Simulation summary

cubic BiO3Ti [Pm-3m] was studied in PET-MAD-S 1.6 (machine-learned potential), where its unit-cell volume (5 atoms) equals 60.34 Å³ and its volume per atom equals 12.07 Å³.
Within r2SCAN meta-GGA, rhombohedral CNi3 is found to have a unit-cell volume (hexagonal axes, 24 atoms) of 230.9 Å³.
Within r2SCAN+D3(BJ), monoclinic GePdSe4 [P2/m] is found to have a unit-cell volume (Z = 1) of 134.6 Å³.
Within r2SCAN meta-GGA, tetragonal Nb2O6PbSr [P4/mmm] is found to have a unit-cell volume (10 atoms) of 132.7 Å³ and a volume per atom of 13.27 Å³.
Within DFT (PBEsol), spinel CdGa2O4 [Fd-3m] is found to have a unit-cell volume (Z = 8) of 644.3 Å³.
beta-HgS was studied in Stillinger-Weber (force field), where its unit-cell volume equals 201.0 Å³ and its number of atoms in the cell equals 8.
tetragonal Fe3Pt2 [I4/mmm] was studied in DFT (PBEsol), where its unit-cell volume equals 128.5 Å³, its number of formula units Z equals 2 and its volume per atom equals 12.85 Å³.
hexagonal As2O7Si [P63/m] was studied in DFT (PBEsol), where its unit-cell volume equals 260.1 Å³ and its number of formula units Z equals 2.
tetragonal Au2CdI4 [P-42m] was studied in DFT (PBEsol), where its unit-cell volume equals 246.5 Å³ and its number of formula units Z equals 1.
Within r2SCAN meta-GGA, orthorhombic Pt4Ti [Imma] is found to have a unit-cell volume (Z = 4) of 308.9 Å³.
rhombohedral Ca3O6W [R-3] was studied in SevenNet-l3i5 (machine-learned potential), where its unit-cell volume (hexagonal axes, 60 atoms) equals 865.2 Å³.
Within GFN1-xTB (tight binding), monoclinic C6Si5Sn [Cm] is found to have a unit-cell volume (24 atoms) of 278.2 Å³.
Within r2SCAN+rVV10, MnCr2Se4 [Fd-3m] is found to have a unit-cell volume of 1196 Å³ and a number of atoms in the cell of 56.
rhombohedral ordered Mg0.75Hg0.25S0.5Se0.5 [R3m] was studied in SevenNet-0 (machine-learned potential), where its unit-cell volume (hexagonal axes, 24 atoms) equals 624.6 Å³.
tetragonal NaNi2P2 [I4/mmm] was studied in DFT (PBE), where its unit-cell volume equals 139.6 Å³ and its number of atoms in the cell equals 10.
Within DFT (PBEsol), tetragonal Ga2IrRu [P4/mmm] is found to have a unit-cell volume (4 atoms) of 54.02 Å³.
In2PAs [Pmn21] was studied in DFT (PBE), where its unit-cell volume (8 atoms) equals 222.5 Å³.
tetragonal CaO6SrTi2 [I-42m] was studied in r2SCAN meta-GGA, where its unit-cell volume equals 232.3 Å³, its number of formula units Z equals 2 and its volume per atom equals 11.61 Å³.
Within EAM (force field), A15 AlMo3 is found to have a unit-cell volume (Z = 2) of 131.8 Å³.
Within HSE06 hybrid DFT, rhombohedral B2LaO6Sc [R-3] is found to have a unit-cell volume (hexagonal axes, Z = 3) of 354.0 Å³.
Within HSE06 hybrid DFT, defect chalcopyrite Ga2MgSe4 is found to have a unit-cell volume (14 atoms) of 359.2 Å³.
Within r2SCAN meta-GGA, HfPd5 [Cmmm] is found to have a unit-cell volume (12 atoms) of 186.7 Å³ and a volume per atom of 15.56 Å³.
Within r2SCAN meta-GGA, tetragonal GeVY [P4/nmm] is found to have a unit-cell volume of 116.6 Å³ and a number of atoms in the cell of 6.
trigonal As2GaIn2P [P3m1] was studied in DFT (PBEsol), where its unit-cell volume (Z = 1) equals 152.7 Å³.